First-principles data

Ru$_4$Ir$_5$Co$_3$ (#156), substitutional Cu impurity at the Ru site (site 1 of 4), 25% Cu | PBEsol | lattice parameter a 2.671 angstrom | c lattice constant 25.13 angstrom | mean distance between the dopant and its 12 nearest neighbours 2.625 angstrom | atomic volume change ΔΩ/Ω$_0$ -0.623 %